DFT results

trigonal Ba$_{3}$BiSb$_{2}$O$_{9}$ in No. 164 by r2SCAN meta-GGA -> states at the Fermi level per eV per atom of its element (Ba 5d) 0.009, states at the Fermi level per eV per atom of its element (Bi 6s) 0.073, states at the Fermi level per eV per atom of its element (Bi 6p) 0.26, states at the Fermi level per eV per atom of its element (Sb 5s) 0.43, states at the Fermi level per eV per atom of its element (Sb 5p) 0.12, states at the Fermi level per eV per atom of its element (O 2p) 0.12
diamond-cubic germanium in No. 227, boron–vacancy pair ($\mathrm{B_{Ge}}$–$\mathrm{V_{Ge}}$) by HSE06 hybrid DFT -> binding energy (positive if they attract) (B_Ge(-1) + v_Ge(0) + h⁺ → B_Ge–v_Ge(0)) 0.12 eV, binding energy (positive if they attract) (B_Ge(-1) + v_Ge(0) → B_Ge–v_Ge(-1)) -0.05 eV, binding energy (positive if they attract) (B_Ge(-1) + v_Ge(-1) → B_Ge–v_Ge(-2)) -0.28 eV, binding energy (positive if they attract) (B_Ge(-1) + v_Ge(-2) → B_Ge–v_Ge(-3)) -0.57 eV
monoclinic yttrium manganese chloride YMnCl$_{6}$ in No. 5 by r²SCAN+U+rVV10 -> field gradient Vzz (Y) 3.60 ×10²¹ V/m², field gradient's asymmetry (Y) 0.40, field gradient Vzz (Mn) 5.39 ×10²¹ V/m², field gradient's asymmetry (Mn) 0.05, quadrupole coupling size (Mn) 43.0 MHz, highest NQR line (Mn) 12.9 MHz
orthorhombic scandium arsenate in No. 63 by r2SCAN meta-GGA -> hole mass (along a) 1.2 m_e, hole mass (along b) 4.4 m_e, hole mass (along c) 9.8 m_e